{"compound": "Ni₃Cu₂Ga intermetallic", "space_group": "Cmmm", "method": "r²SCAN", "a-axis length [angstrom]": 3.684, "cell length b [angstrom]": 10.93, "lattice constant c [angstrom]": 3.338, "density [g/cm³]": 9.219, "average nearest-neighbor distance [angstrom]": 2.460, "minimum first-shell coordination distance d_min of Ga [angstrom]": 2.463}